Formula	Space group	Functional	Result
rocksalt gallium mononitride	Fm-3m, No. 225	DFT-r2SCAN	second-order elastic constant C<sub>11</sub> 369 GPa; second-order elastic constant C<sub>12</sub> 182 GPa; second-order elastic constant C<sub>44</sub> 235 GPa
Ni<sub>2</sub>YB<sub>6</sub>	Immm, No. 71	DFT-r2SCAN	second-order elastic constant C<sub>11</sub> 396 GPa; second-order elastic constant C<sub>12</sub> 159 GPa; second-order elastic constant C<sub>13</sub> 91.8 GPa; second-order elastic constant C<sub>22</sub> 308 GPa; second-order elastic constant C<sub>23</sub> 157 GPa; second-order elastic constant C<sub>33</sub> 511 GPa
MoNdBa<sub>2</sub>O<sub>6</sub>	C2/m, No. 12	r2SCAN+U	second-order elastic constant C<sub>11</sub> 225 GPa; second-order elastic constant C<sub>12</sub> 74.9 GPa; second-order elastic constant C<sub>13</sub> 106 GPa; second-order elastic constant C<sub>22</sub> 219 GPa; second-order elastic constant C<sub>23</sub> 99.2 GPa; second-order elastic constant C<sub>33</sub> 210 GPa
CaAs<sub>2</sub>P	P-1, No. 2	DFT-r2SCAN	second-order elastic constant C<sub>24</sub> -6.4 GPa; second-order elastic constant C<sub>25</sub> -2.9 GPa; second-order elastic constant C<sub>26</sub> 1.7 GPa; second-order elastic constant C<sub>34</sub> -2.4 GPa; second-order elastic constant C<sub>35</sub> 12.9 GPa; second-order elastic constant C<sub>36</sub> -8.8 GPa
Bi<sub>5</sub>In<sub>2</sub>Ca	I4/mmm, No. 139	r2SCAN+rVV10	second-order elastic constant C<sub>11</sub> 50.3 GPa; second-order elastic constant C<sub>12</sub> 45.9 GPa; second-order elastic constant C<sub>13</sub> 45.9 GPa; second-order elastic constant C<sub>33</sub> 74.5 GPa; second-order elastic constant C<sub>44</sub> 11.8 GPa; second-order elastic constant C<sub>66</sub> 26.2 GPa
Be<sub>4</sub>Si<sub>2</sub>O<sub>9</sub>H<sub>2</sub>	Cmc2<sub>1</sub>, No. 36	DFT-r2SCAN	second-order elastic constant C<sub>11</sub> 226 GPa; second-order elastic constant C<sub>12</sub> 7.1 GPa; second-order elastic constant C<sub>13</sub> 24.7 GPa; second-order elastic constant C<sub>22</sub> 142 GPa; second-order elastic constant C<sub>23</sub> 13.0 GPa; second-order elastic constant C<sub>33</sub> 240 GPa
HgC<sub>4</sub>N<sub>2</sub>H<sub>4</sub>Br<sub>2</sub>	C2/m, No. 12	r2SCAN+rVV10	second-order elastic constant C<sub>46</sub> -2.2 GPa
Ni<sub>9</sub>Zr<sub>2</sub>Sc	P4/mmm, No. 123	DFT-r2SCAN	second-order elastic constant C<sub>11</sub> 264 GPa; second-order elastic constant C<sub>12</sub> 136 GPa; second-order elastic constant C<sub>13</sub> 135 GPa; second-order elastic constant C<sub>33</sub> 263 GPa; second-order elastic constant C<sub>44</sub> 106 GPa; second-order elastic constant C<sub>66</sub> 106 GPa
bismuth disulfide (BiS<sub>2</sub>)	C2/m, No. 12	r2SCAN+rVV10	second-order elastic constant C<sub>11</sub> 46.6 GPa; second-order elastic constant C<sub>12</sub> 20.8 GPa; second-order elastic constant C<sub>13</sub> 10.9 GPa; second-order elastic constant C<sub>22</sub> 74.4 GPa; second-order elastic constant C<sub>23</sub> 13.0 GPa; second-order elastic constant C<sub>33</sub> 40.9 GPa
AlRuHf	Cmcm, No. 63	DFT-r2SCAN	second-order elastic constant C<sub>11</sub> 284 GPa; second-order elastic constant C<sub>12</sub> 157 GPa; second-order elastic constant C<sub>13</sub> 112 GPa; second-order elastic constant C<sub>22</sub> 243 GPa; second-order elastic constant C<sub>23</sub> 97.5 GPa; second-order elastic constant C<sub>33</sub> 299 GPa
Al<sub>4</sub>GaSb<sub>5</sub>	Imm2, No. 44	r2SCAN+rVV10 and r2SCAN	second-order elastic constant C<sub>44</sub> 41.5 GPa; second-order elastic constant C<sub>55</sub> 41.6 GPa; second-order elastic constant C<sub>66</sub> 22.8 GPa
Pd<sub>5</sub>FeS	P4/mmm, No. 123	DFT-r2SCAN	second-order elastic constant C<sub>11</sub> 216 GPa; second-order elastic constant C<sub>12</sub> 150 GPa; second-order elastic constant C<sub>13</sub> 129 GPa; second-order elastic constant C<sub>33</sub> 224 GPa; second-order elastic constant C<sub>44</sub> 53.7 GPa; second-order elastic constant C<sub>66</sub> 80.5 GPa
Ta<sub>2</sub>ZrSi	Cmcm, No. 63	DFT-r2SCAN	second-order elastic constant C<sub>44</sub> 85.2 GPa; second-order elastic constant C<sub>55</sub> 112 GPa; second-order elastic constant C<sub>66</sub> 84.8 GPa
La2Ir3Al9	Cmcm	DFT-r2SCAN	second-order elastic constant C<sub>11</sub> 257 GPa; second-order elastic constant C<sub>12</sub> 99.0 GPa; second-order elastic constant C<sub>13</sub> 60.1 GPa; second-order elastic constant C<sub>22</sub> 250 GPa; second-order elastic constant C<sub>23</sub> 79.0 GPa; second-order elastic constant C<sub>33</sub> 201 GPa
VCuP<sub>2</sub>S<sub>6</sub>	P1, No. 1	r2SCAN+rVV10	second-order elastic constant C<sub>11</sub> 124 GPa; second-order elastic constant C<sub>12</sub> 37.5 GPa; second-order elastic constant C<sub>13</sub> 9.7 GPa; second-order elastic constant C<sub>22</sub> 124 GPa; second-order elastic constant C<sub>23</sub> 10.2 GPa; second-order elastic constant C<sub>33</sub> 35.7 GPa
Zn3V2O8	C2/c	DFT-r2SCAN	second-order elastic constant C<sub>44</sub> 41.1 GPa; second-order elastic constant C<sub>55</sub> 24.5 GPa; second-order elastic constant C<sub>66</sub> 40.3 GPa; second-order elastic constant C<sub>15</sub> 3.5 GPa; second-order elastic constant C<sub>25</sub> 22.4 GPa; second-order elastic constant C<sub>35</sub> 4.8 GPa
AlPt<sub>2</sub>Ti<sub>2</sub>Sb	I-42d, No. 122	DFT-r2SCAN	second-order elastic constant C<sub>11</sub> 221 GPa; second-order elastic constant C<sub>12</sub> 118 GPa; second-order elastic constant C<sub>13</sub> 115 GPa; second-order elastic constant C<sub>33</sub> 217 GPa; second-order elastic constant C<sub>44</sub> 78.0 GPa; second-order elastic constant C<sub>66</sub> 76.6 GPa
Zn<sub>2</sub>Tb	Imma, No. 74	DFT-r2SCAN	second-order elastic constant C<sub>44</sub> 39.1 GPa; second-order elastic constant C<sub>55</sub> 55.2 GPa; second-order elastic constant C<sub>66</sub> 38.9 GPa
IrMgLa<sub>3</sub>	P-1, No. 2	DFT-r2SCAN	second-order elastic constant C<sub>11</sub> 57.3 GPa; second-order elastic constant C<sub>12</sub> 22.6 GPa; second-order elastic constant C<sub>13</sub> 26.8 GPa; second-order elastic constant C<sub>22</sub> 56.3 GPa; second-order elastic constant C<sub>23</sub> 18.0 GPa; second-order elastic constant C<sub>33</sub> 49.8 GPa
silicon monotelluride (SiTe)	C2, No. 5	r2SCAN+rVV10	second-order elastic constant C<sub>11</sub> 33.0 GPa; second-order elastic constant C<sub>12</sub> 12.5 GPa; second-order elastic constant C<sub>13</sub> 14.6 GPa; second-order elastic constant C<sub>22</sub> 89.5 GPa; second-order elastic constant C<sub>23</sub> 2.6 GPa; second-order elastic constant C<sub>33</sub> 25.4 GPa
lanthanum tungsten nitride (LaWN<sub>3</sub>)	Ama2, No. 40	DFT-r2SCAN	second-order elastic constant C<sub>44</sub> 18.9 GPa; second-order elastic constant C<sub>55</sub> 83.9 GPa; second-order elastic constant C<sub>66</sub> 82.3 GPa
MnH2P2O7	C2/c	r2SCAN+U	second-order elastic constant C<sub>11</sub> 132 GPa; second-order elastic constant C<sub>12</sub> 42.5 GPa; second-order elastic constant C<sub>13</sub> 51.1 GPa; second-order elastic constant C<sub>22</sub> 120 GPa; second-order elastic constant C<sub>23</sub> 39.2 GPa; second-order elastic constant C<sub>33</sub> 77.3 GPa
H<sub>3</sub>B<sub>3</sub>O<sub>6</sub>	Pnma, No. 62	r2SCAN+rVV10	second-order elastic constant C<sub>11</sub> 78.5 GPa; second-order elastic constant C<sub>12</sub> 7.8 GPa; second-order elastic constant C<sub>13</sub> 39.1 GPa; second-order elastic constant C<sub>22</sub> 26.8 GPa; second-order elastic constant C<sub>23</sub> -1.3 GPa; second-order elastic constant C<sub>33</sub> 64.7 GPa
Sn<sub>4</sub>RhFeCa<sub>2</sub>	Amm2, No. 38	DFT-r2SCAN	second-order elastic constant C<sub>11</sub> 101 GPa; second-order elastic constant C<sub>12</sub> 73.2 GPa; second-order elastic constant C<sub>13</sub> 34.6 GPa; second-order elastic constant C<sub>22</sub> 122 GPa; second-order elastic constant C<sub>23</sub> 37.0 GPa; second-order elastic constant C<sub>33</sub> 90.9 GPa
BaNiCu	P21/m	r2SCAN+rVV10	second-order elastic constant C<sub>44</sub> 2.9 GPa; second-order elastic constant C<sub>55</sub> 6.7 GPa; second-order elastic constant C<sub>66</sub> 21.0 GPa; second-order elastic constant C<sub>15</sub> 1.9 GPa; second-order elastic constant C<sub>25</sub> -1.2 GPa; second-order elastic constant C<sub>35</sub> -0.1 GPa
RuLa<sub>2</sub>N<sub>3</sub>	Immm, No. 71	DFT-r2SCAN	second-order elastic constant C<sub>11</sub> 200 GPa; second-order elastic constant C<sub>12</sub> 91.8 GPa; second-order elastic constant C<sub>13</sub> 98.5 GPa; second-order elastic constant C<sub>22</sub> 388 GPa; second-order elastic constant C<sub>23</sub> 99.7 GPa; second-order elastic constant C<sub>33</sub> 313 GPa
HgC<sub>12</sub>N<sub>6</sub>H<sub>8</sub>Br<sub>2</sub>	P-1, No. 2	r2SCAN+rVV10	second-order elastic constant C<sub>11</sub> 33.3 GPa; second-order elastic constant C<sub>12</sub> 11.8 GPa; second-order elastic constant C<sub>13</sub> 10.5 GPa; second-order elastic constant C<sub>22</sub> 14.7 GPa; second-order elastic constant C<sub>23</sub> 11.1 GPa; second-order elastic constant C<sub>33</sub> 17.7 GPa
zirconium(IV) fluoride (ZrF<sub>4</sub>)	P-1, No. 2	DFT-r2SCAN	second-order elastic constant C<sub>11</sub> 173 GPa; second-order elastic constant C<sub>12</sub> 91.4 GPa; second-order elastic constant C<sub>13</sub> 35.4 GPa; second-order elastic constant C<sub>22</sub> 184 GPa; second-order elastic constant C<sub>23</sub> 48.8 GPa; second-order elastic constant C<sub>33</sub> 101 GPa
TmAuGe	P63mc	DFT-r2SCAN	second-order elastic constant C<sub>11</sub> 189 GPa; second-order elastic constant C<sub>12</sub> 107 GPa; second-order elastic constant C<sub>13</sub> 62.0 GPa; second-order elastic constant C<sub>33</sub> 145 GPa; second-order elastic constant C<sub>44</sub> 62.2 GPa
cubic BaSnO3	Pm-3m	DFT-r2SCAN	second-order elastic constant C<sub>11</sub> 293 GPa; second-order elastic constant C<sub>12</sub> 91.6 GPa; second-order elastic constant C<sub>44</sub> 104 GPa
Y<sub>4</sub>GeSbSe<sub>2</sub>	P2/m, No. 10	r2SCAN+rVV10	second-order elastic constant C<sub>11</sub> 131 GPa; second-order elastic constant C<sub>12</sub> 37.4 GPa; second-order elastic constant C<sub>13</sub> 48.4 GPa; second-order elastic constant C<sub>22</sub> 135 GPa; second-order elastic constant C<sub>23</sub> 50.8 GPa; second-order elastic constant C<sub>33</sub> 122 GPa
Zn<sub>3</sub>Rh<sub>2</sub>La<sub>2</sub>	C2/m, No. 12	DFT-r2SCAN	second-order elastic constant C<sub>11</sub> 136 GPa; second-order elastic constant C<sub>12</sub> 72.6 GPa; second-order elastic constant C<sub>13</sub> 68.2 GPa; second-order elastic constant C<sub>22</sub> 138 GPa; second-order elastic constant C<sub>23</sub> 83.4 GPa; second-order elastic constant C<sub>33</sub> 104 GPa